Experiment gives Be3P2 (α, Ia-3) a density of 2.25 g/cm³. r2SCAN meta-GGA predicts that Be3P2 (P4_2/nmc) has a mass density of 2.24 g/cm3, an E_compound − E_competing phases of -91 meV/atom and an energy of cohesion of 3.97 eV atom⁻¹.
r²SCAN+U gives CrPdCl6 (C2) a mass density of 3.19 g/cm3.
DFT (PBEsol) predicts that ThCs2Cl6 (Fm-3m) has a mass density of 3.86 g/cm3.
r2SCAN meta-GGA predicts that BeWB (P6_3/mmc) has a mass density of 12.22 g/cm3, an energy of cohesion of 6.27 eV atom⁻¹ and a density of states at the Fermi level of 0.26 per eV per atom.
r2SCAN meta-GGA gives Ni2BiNaO6 (P312) a mass density of 5.56 g/cm3, an E_compound − E_competing phases of 105 meV/atom and an energy of cohesion of 4.08 eV atom⁻¹.
r2SCAN meta-GGA gives Mn2BaP2 (P-3m1) a mass density of 4.48 g/cm3, an E_compound − E_competing phases of 107 meV/atom and an energy of cohesion of 4.00 eV atom⁻¹.
r²SCAN+rVV10 predicts that K5Sb2Br (I4/mcm) has a mass density of 2.93 g/cm3 and an energy of cohesion of 2.32 eV atom⁻¹.
DFT (PBE) gives FeLi3S4 (I-42m) a mass density of 2.14 g/cm3, an E_compound − E_competing phases of 240 meV/atom, an energy of cohesion of 3.47 eV atom⁻¹ and a density of states at the Fermi level of 0.41 per eV per atom.
r2SCAN meta-GGA predicts that InAu3Ca3As2 (P-62m) has a mass density of 8.28 g/cm3, an energy of cohesion of 3.62 eV atom⁻¹ and a density of states at the Fermi level of 0.212 per eV per atom.
r²SCAN+rVV10 gives elpasolite-type AgKCs2F6 a mass density of 4.60 g/cm3 and an energy of cohesion of 3.51 eV atom⁻¹.
r²SCAN+rVV10 gives BiLuO2I2 (P4mm) a mass density of 7.88 g/cm3, an E_compound − E_competing phases of 62 meV/atom and an energy of cohesion of 4.64 eV atom⁻¹.
r²SCAN+rVV10 gives AuAgSe (Fddd) a mass density of 9.45 g/cm3, an E_compound − E_competing phases of 66 meV/atom and an energy of cohesion of 3.27 eV atom⁻¹.